crystal; symmetry; case; functional; remark; result
Cu1 Ge1 P1 S1; R3m; O_P center, optimal growth conditions for forming the defect; r2SCAN with HSE06 band edges; -; formation energy with Fermi level at valence band top (charge -1) 2.71 eV
cubic triiron silicide (111)/rhombohedral indium monoselenide (0001); -; -; r2SCAN+rVV10 with HSE06 band edges; this method failed a lab check: a barrier's change between two metals on one substrate; "electron barrier 0.84 eV; hole barrier 0.29 eV"
L10-ordered MnIr; -; double counting: fixed, bands: r2scan, kelvin: 600; r2SCAN+DMFT at 600 K with a fixed double counting; -; "magnetic ions' share of the states at the poorer edge of the gap by DMFT, taken as 0 if there is no gap or a wide band sets it 0.00 %; mean lasting moment of the Mn atoms by DMFT 2.34 μB"
tristrontium dibismuthide; R-3; -; HSE06+SOC; -; "undoped Seebeck coefficient (a, 300 K) 1 μV/K; undoped Seebeck coefficient (a, 600 K) -50 μV/K; undoped Seebeck coefficient (a, 900 K) -29 μV/K; undoped Seebeck coefficient (c, 300 K) 198 μV/K; undoped Seebeck coefficient (c, 600 K) 175 μV/K; undoped Seebeck coefficient (c, 900 K) 181 μV/K"